## hafnium oxide in P4_2/nmc, free holes
PBEsol on HSE06 bands+SOC results
remark: The mobility isn't shown to be converged with the carriers' mesh of wavevectors; Its two meshes differ by a factor of 1.5 or more, so the mobility and what follows from it may be far off; At their thermal speed the carriers would travel less than 0.5 nm between collisions, so transport in bands, which the calculation assumes, doesn't hold
300 K effective mass for conductivity in the a direction: 1.8 m0
inertial (conductivity) effective mass parallel to c at 300 K: 2.5 m0

## Br6 Co1 Pt1 in C2/m, in the ferromagnetic phase
r²SCAN+rVV10 results
lattice parameter a: 6.410 angstrom
b: 11.08 angstrom
c-axis length: 6.321 angstrom
ρ: 5.431 g/cm^3
mean nearest-neighbor separation: 2.493 angstrom
angle between the a and c axes of the conventional cell: 92.80 degrees

## Ce1 Li3 Te6 Th2 in C2/m
r²SCAN+rVV10 results
V/N: 30 Å³ per atom

## Au3 Pb4 Th3 in I-43d
r2SCAN meta-GGA results
compression modulus: 92 GPa

## S1 Se2 Sr3 in P-3m1, (10-10) facet, top layer Sr (out of SrSe), then Se (out of SrSe) and SrS, from the bulk band edges
HSE06 hybrid DFT results
surface ionisation energy: 3.2 eV

## Rh1 Ti1 Zn2 in P2_1/m
r2SCAN meta-GGA results
enthalpy of formation: -0.5 eV atom⁻¹

## Cs2Y2US6 in C2/m
r²SCAN+rVV10 results
energy above the convex hull: 0.0 meV atom⁻¹
E_coh per atom: 5.24 eV atom⁻¹
ρ: 4.23 g/cm^3
formation energy per atom including spin-orbit coupling: -2.083 eV atom⁻¹

## Ca1 Cr1 La1 O6 Ti1 in Pc
r²SCAN+U results
maximum phonon frequency: 766 cm-1
average phonon wavenumber: 346 cm-1
Debye temp. (from avg. phonon frequency): 664 K
width of the largest phonon bandgap: 130 cm-1
energy of zero-point lattice vibrations: 64.4 meV atom⁻¹
constant-volume specific heat capacity at 298 K: 0.518 J g⁻¹ K⁻¹

## Ag1 Cu1 Ge2 La1 in I-4m2, (100) facet, 4.3 Å thick
r2SCAN meta-GGA results
mean nearest-neighbor separation: 2.599 angstrom
film thickness t from the outermost nuclear positions: 3.142 angstrom
smallest interatomic separation: 2.415 angstrom

## Ta2NbTiN4 in Pmm2, on the lattice of Ta2NbVN4
r2SCAN meta-GGA results
mean nearest-neighbor separation: 2.185 angstrom
mean bond length between the Ti site and its 6 nearest neighbours: 2.183 angstrom

## Al1 Nb1 O8 Sr4 in P2_1/c, H interstitial (H_i), at the chemical potential limit most favorable to the defect
r²SCAN with HSE06 band edges results
formation energy E_f of the defect with charge +1 for a Fermi level at the top of the valence band: -2.12 eV
formation energy E_f of the defect with charge -1 for a Fermi level at the top of the valence band: 5.37 eV

## Cd1 Cu2 Ge1 Se2 Te2 in C2
r²SCAN+rVV10 with the gap of HSE06, with independent particles results
imaginary part of the film's refractive index at 365 nm: 1.12
n (film, λ = 365 nm): 3.14

## In1 Sb1 Zr6 in Pm-3
r2SCAN meta-GGA results
V/N: 22 Å³ per atom

## Ba3 Ir4 K1 O24 Sr4 Ta4 in P-3m1
r2SCAN meta-GGA results
compression modulus: 168 GPa

## rock-salt barium oxide in Fm-3m
HSE06+D3 results
shear modulus of a randomly oriented polycrystal: 40.3 GPa
tensile modulus (isotropic): 104 GPa
Poisson's ratio (polycrystalline average): 0.291
C11: 148 GPa
C12: 50.6 GPa
C13: 50.6 GPa
experimental value: shear modulus = 36.79 GPa (rock salt, 296 K, adiabatic, Hill average of single-crystal constants, ultrasonic pulse), Poisson's ratio = 0.282 (rock salt, 280 K, adiabatic, Hill average of single-crystal constants, ultrasonic pulse), C11 = 121 GPa (rocksalt), C12 = 50 GPa

## Sb1 Se3 Sn1 in P2_1/m
r²SCAN+rVV10 results
V_zz(Sn): 1.11 ×10²¹ V/m²
asymmetry parameter η of the Sn EFG tensor: 0.50
V_zz(Sb): -1.95 ×10²¹ V/m²
asymmetry parameter η of the Sb EFG tensor: 0.86
magnitude of the Sb quadrupole coupling constant: 25.6 MHz
highest Sb NQR frequency: 6.92 MHz

## Ba4ZrTi3O12 in R-3m
GW (G0W0 from r²SCAN) results
calculated electronic band gap: 4.0 eV

## Ga1 Ni14 Sn1 in P4/mmm
r2SCAN meta-GGA results
net spin moment: 0.5 μB per atom

## Ca2Pt4GeSi3 in P-4m2
r2SCAN meta-GGA results
intensity reflection coefficient at 450 nm: 47 %
intensity reflection coefficient at 550 nm: 62 %
intensity reflection coefficient at 633 nm: 69 %
intensity reflection coefficient at 650 nm: 69 %

## Ca1 Mn1 Sn1 in P4/nmm
r2SCAN meta-GGA results
V_zz(Ca): 0.34 ×10²¹ V/m²
asymmetry parameter η of the Ca EFG tensor: 0.00
magnitude of the Ca quadrupole coupling constant: 0.331 MHz
highest Ca NQR frequency: 0.071 MHz
V_zz(Mn): 0.47 ×10²¹ V/m²
asymmetry parameter η of the Mn EFG tensor: 0.00

## ordered W0.6Mo0.4S2 in Cm
PET-OMAD-S+D3(BJ) (machine-learned potential) results
lowest zone-center optical phonon frequency (negative if imaginary): 64.17 cm-1

## Fe2 La3 Sb6 in Cmme, (001) facet
r2SCAN meta-GGA results
surface energy σ: 0.9 J/m^2

## ordered Rb0.5K1.5ZnPb in Pm
r2SCAN meta-GGA results
magnitude of the Zn quadrupole coupling constant: 34.6 MHz
highest Zn NQR frequency: 10.2 MHz

## LiGdCu2P2 in P-3m1
r2SCAN meta-GGA results
μ_Gd: 7.01 μB
μ_P: -0.04 μB